Computed values

tetragonal Cu$_3$InY$_2$ (P4mm, no. 99) by PET-OMat-S (machine-learned potential) -> formation enthalpy -0.2 eV atom⁻¹
orthorhombic Fe$_2$B$_7$ (Pbam, no. 55) by r²SCAN -> log-log slope of magnetic moment versus volume 2.76, bulk modulus −V(∂P/∂V) 261 GPa
Sc6GeS3 (P21/m) by r2SCAN+rVV10 -> mass density 3.71 g cm⁻³, E$_{hull}$ (compound itself excluded from the hull) 59 meV/atom, cohesive energy (E$_{coh}$) 5.35 eV atom⁻¹, N(E$_F$) 0.67 per eV per atom
chalcopyrite copper aluminum diselenide, at T = 600 K by r²SCAN -> median free path of the heat carriers 62 nm, median group velocity v$_g$ of the heat carriers 2.5 km/s, κ-weighted median phonon relaxation time 22 ps
tetragonal In$_4$Ag (I4/m, no. 87) by r²SCAN -> Drude plasma frequency 8.79 eV, rms Fermi velocity ⟨v_F²⟩^(1/2) 13.0 ×10⁵ m/s, resistivity–mean free path product (ρλ) 8.62 ×10⁻¹⁶ Ω m², lowest free-carrier plasma energy 8.56 eV, ω$_p$,max 9.23 eV, ρ × λ (best axis) 7.90 ×10⁻¹⁶ Ω m²
rhombohedral Hf$_4$YS$_8$ (R$\bar{3}$m, no. 166) by r²SCAN -> elastic constant C$_{11}$ 157 GPa, elastic constant C$_{12}$ 34.8 GPa, elastic constant C$_{13}$ 35.4 GPa, elastic constant C$_{33}$ 81.8 GPa, elastic constant C$_{44}$ 38.7 GPa, elastic constant C$_{14}$ -13.8 GPa
Mg2SiO4 (Cmc21), electrons by r2SCAN with spin–orbit coupling -> thermopower at 600 K for a doping level of 1e+18 cm⁻³ -462 μV/K, thermopower at 600 K for a doping level of 1e+19 cm⁻³ -268 μV/K, thermopower at 600 K for a doping level of 1e+20 cm⁻³ -103 μV/K
cubic OsNiBa$_2$O$_6$ (Fm$\bar{3}$m, no. 225), (1 1 1) face, terminated by Ni over BaO$_3$ by r²SCAN -> work function Φ 3.4 eV